Computed values

## Bi₂Li₃PuSe₆ in C2/m
r²SCAN results
formation enthalpy: -1.13 eV/atom

## Ca₃N₂OZn in P4/mmm
r²SCAN results
upper limit of the phonon spectrum: 767 1/cm
maximum ω_LO(Γ): 767 1/cm
average phonon frequency ⟨ω⟩: 292 1/cm
Debye temperature θ_D from the average phonon frequency: 561 K
largest frequency gap in the phonon band structure: 58 1/cm
ZPVE: 54.4 meV per atom